DFT results

1. HfW₁₅Ru₄₈ (Fmm2, orthorhombic), dilute Hf solute: r2SCAN heat of solution of the dopant -0.30 eV, heat of solution of the dopant at saturation 1.37 eV, change of volume by one atom of the dopant 4.3 Å³, binding energy of the dopant with a vacancy 0.37 eV
2. Zr16GaSi7 (I422), dilute Ga solute: r2SCAN heat of solution of the dopant -1.59 eV, heat of solution of the dopant at saturation 0.00 eV, change of volume by one atom of the dopant 2.9 Å³, binding energy of the dopant with a vacancy -0.05 eV